Computed values

cubic TaNbMoFe (No. 216) was studied in r²SCAN+SOC, where its μ$_{orb}$ of Mo (spins ∥ c) equals 0.000 Bohr magnetons, its μ$_{orb}$ of Fe (spins ∥ c) equals 0.050 Bohr magnetons, its Mo orbital moment for magnetization along the a axis equals -0.007 Bohr magnetons and its Fe orbital moment for magnetization along the a axis equals 0.050 Bohr magnetons. monoclinic Zn$_2$Sn$_2$As$_3$Sb (No. 5) was studied in r²SCAN, where its lowest Γ-point phonon frequency excluding acoustic modes (imaginary reported as negative) equals 60.34 cm-1. Within HISS, rhombohedral Ti$_3$Mo$_2$ (No. 166) (biaxial ε$_∥$ = -1%, (0001) plane) is found to have a lowest Γ-point phonon frequency excluding acoustic modes (imaginary reported as negative) of 146.8 cm-1. Within r²SCAN, tetragonal MnNi$_9$Ge$_2$ (No. 123) is found to have a spectral extent of optical hyperbolicity of 0.00 eV and an interband ε$_2$ averaged over 800–2500 nm of 58. Within r²SCAN, the (110) surface of tetragonal Au$_2$Cu$_3$ (No. 139) (film thickness 8.6 Å) is found to have a calculated band-gap energy of 0.0 eV. Within r²SCAN, monoclinic HfTi$_2$PtS$_8$ (No. 12) is found to have a volume per atom of 21 Å^3/atom. Within HSE06, tetragonal yttrium lithium fluoride (No. 88) is found to have a top Γ-point phonon frequency ν$_{max}$ with the long-range dipole-dipole (LO-TO) correction of 575 cm-1. tetragonal Cs$_2$AgHgCl$_6$ (No. 139) was studied in HSE06, where its calculated direct gap E$_g$^dir equals 1.00 eV and its calculated band gap in the presence of spin-orbit coupling equals 0.87 eV. MgSe/In0.625Al0.375As on InP(110) was studied in HSE06+SOC (remark: this method failed a lab check: barrier for electrons), where its conduction band offset (In$_{0.625}$Al$_{0.375}$As relative to MgSe) equals -0.569 eV. Within r²SCAN+rVV10, RhRuTe6 (P-1) is found to have an electric field gradient V$_{zz}$ at Rh of 1.21 ×10²¹ V/m², an electric field gradient asymmetry η at the rhodium nucleus of 0.99, an electric field gradient V$_{zz}$ at Ru of -2.48 ×10²¹ V/m², an electric field gradient asymmetry η at the ruthenium nucleus of 0.72, a magnitude of C$_Q$(Ru) of 27.6 MHz and a Ru NQR frequency ν$_{NQR}$ (highest line) of 7.64 MHz. cubic ordered Ta$_{0.5}$Nb$_{0.5}$W (No. 225) was studied in GGA-PBEsol, where its volume per atom equals 16 Å^3/atom. Within r²SCAN, orthorhombic Na$_3$Ba$_7$Pt$_2$ (No. 65) is found to have a free-carrier plasma energy without interband screening of 2.32 eV, a minimum principal-axis bare plasma energy ħω_p,min of 1.97 eV, a lowest plasmon energy of 6.40 eV, a plasmonic figure of merit −ε′/ε″ at 633 nm of 1.2, a solar absorptivity of the opaque material of 44 % and a visible light transmission (VLT) through a 10 nm film of 67 %. Within r²SCAN+SOC, hole carriers in cubic ordered Mg$_{0.25}$Cd$_{0.75}$Te (No. 215) is found to have a thermoelectric power (TEP) at 600 K with doping of 1e+18 per cubic centimetre of 588 uV/K, a thermoelectric power (TEP) at 600 K with doping of 1e+19 per cubic centimetre of 391 uV/K, a thermoelectric power (TEP) at 600 K with doping of 1e+20 per cubic centimetre of 203 uV/K and a thermoelectric power (TEP) at 600 K with doping of 1e+21 per cubic centimetre of 74 uV/K. Within r²SCAN, tetragonal Sr$_2$ZnTe$_2$F$_2$ (No. 115) is found to have a zinc 3d occupation number per atom of 10, a normalized first moment of the occupied Zn 3d projected density of states about the VBM of -6.80 eV, a tellurium 5s occupation number per atom of 1.9, a normalized first moment of the occupied Te 5s projected density of states about the VBM of -10.47 eV, a tellurium 5p occupation number per atom of 5.2 and a normalized first moment of the occupied Te 5p projected density of states about the VBM of -1.74 eV. K3InAs2 (Ibam) (start: HSE06) was studied in derived from G0W0@HSE06, where its G0W0 correction to the HSE06 band gap equals 0.42 eV. Within PET-OMAD-S (machine-learned potential), tetragonal Pb$_2$ZnSSe$_2$ (No. 107) is found to have a ΔH$_f$ of -0.4 eV atom⁻¹. Within r²SCAN, rhombohedral Cs$_2$Si(OH)$_6$ (No. 148) is found to have a distance between the nearest hydrogen and oxygen atoms of 0.96 Å, a distance between the nearest silicon and oxygen atoms of 1.81 Å and a distance between the nearest cesium and oxygen atoms of 3.03 Å. Within HSE06+SOC, hole carriers in hexagonal TlMo$_3$Te$_3$ (No. 176) is found to have a thermoelectric power (TEP) at 900 K with doping of 1e+18 per cubic centimetre of 1 uV/K, a thermoelectric power (TEP) at 900 K with doping of 1e+19 per cubic centimetre of 1 uV/K, a thermoelectric power (TEP) at 900 K with doping of 1e+20 per cubic centimetre of 0 uV/K and a thermoelectric power (TEP) at 900 K with doping of 1e+21 per cubic centimetre of -25 uV/K. Within r²SCAN-L, tetragonal Y$_3$Ru$_2$Au (No. 123) is found to have a ΔH$_f$ of -0.6 eV atom⁻¹. tetragonal Mo$_4$Ir$_5$Zn (No. 123) was studied in r²SCAN, where its modulus of rigidity equals 167 GPa, its modulus of elasticity in tension equals 422 GPa, its Poisson's ratio equals 0.27, its mass density equals 16.1 g/cm³, its bulk modulus B equals 301 GPa and its Ranganathan–Ostoja-Starzewski anisotropy index equals 0.49. Within r²SCAN, the (101) surface of triclinic Ag$_2$CdSiSe$_3$S (No. 1) is found to have a surface energy γ of 0.3 J/m^2. Within r²SCAN, SrIr6SiSb3 (P-6m2) is found to have a volume-specific absorption cross-section σ$_{abs}$/V of a small sphere in H₂O (400–700 nm) of 10 μm²/μm³ and a volume-specific absorption cross-section σ$_{abs}$/V of a small sphere in H₂O (700–1350 nm) of 5.1 μm²/μm³. Within r²SCAN, tetragonal ScCuBi2 (#129) is found to have a reflectance at 450 nm of 61 %, a reflectance at 550 nm of 61 %, a reflectance at 633 nm of 62 % and a reflectance at 650 nm of 62 %. Within r²SCAN+rVV10, ZnAl2Te2Se2 (P1) is found to have a root mean square displacement (RMSD) of Zn along the crystallographic a axis at 298 K of 0.118 Å, a u$_{rms}$(Zn) along b at 298 K of 0.116 Å, an rms thermal displacement of Zn atoms parallel to c at 298 K of 0.117 Å, a root mean square displacement (RMSD) of Al along the crystallographic a axis at 298 K of 0.107 Å, a u$_{rms}$(Al) along b at 298 K of 0.106 Å and an rms thermal displacement of Al atoms parallel to c at 298 K of 0.102 Å. Within r²SCAN+rVV10, monoclinic BaPt$_2$BiSb (No. 11) is found to have an electric field gradient V$_{zz}$ at Ba of 4.14 ×10²¹ V/m², an electric field gradient asymmetry η at the barium nucleus of 0.14, a magnitude of C$_Q$(Ba) of 23.6 MHz, a Ba NQR frequency ν$_{NQR}$ (highest line) of 11.8 MHz, an electric field gradient V$_{zz}$ at Bi of -36.3 ×10²¹ V/m² and an electric field gradient asymmetry η at the bismuth nucleus of 0.32. Within r²SCAN, LaPdSbH (P3m1) is found to have a free-carrier plasma energy without interband screening of 3.91 eV, a minimum principal-axis bare plasma energy ħω_p,min of 3.06 eV, a lowest plasmon energy of 13.21 eV, a solar absorptivity of the opaque material of 54 %, a visible light transmission (VLT) through a 10 nm film of 43 % and a spectral extent of optical hyperbolicity of 0.00 eV. Within LDA, trigonal ordered In$_{0.25}$Al$_{0.75}$N (No. 156) (biaxial ε$_∥$ = +2.4%, (0001) plane) is found to have a calculated direct band gap of 1.682 eV. Mg3P2 (Ia-3) was studied in r²SCAN, where its dω/dP of the highest-frequency phonon equals 8.5 cm-1/GPa, its Grüneisen parameter γ$_i$ of the highest-wavenumber mode equals 1.36, its lowest Grüneisen parameter among modes from 50 cm-1 upward equals -1.1 and its incompressibility equals 62 GPa. Within r²SCAN+rVV10 with HSE06 band edges, scandium on the zirconium site in rhombohedral Sc$_3$In$_3$ZrSe$_8$ (No. 166) is found to have a (0/−1) CTL above the VBM of 0.00 eV and a (0/−1) CTL below the CBM of 0.29 eV. cubic Cs$_2$KRhCl$_6$ (No. 225) was studied in WC (remark: doubtful: it includes the strain energy of another functional's geometry), where its ΔH$_f$ equals -1.5 eV atom⁻¹. orthorhombic Nb$_2$MoO$_8$ (No. 35) (biaxial ε$_∥$ = +2%, (001) plane) was studied in PET-OMAD-S (machine-learned potential), where its strain energy equals 14.59 meV atom⁻¹ and its mean biaxial stress (tension positive) equals 8.315 GPa. Within r²SCAN with HSE06 band edges, ZrCr2 on BP(001) (remark: this method failed its lab check) is found to have an n-type Schottky barrier of 0.90 eV and a p-type Schottky barrier of 1.04 eV.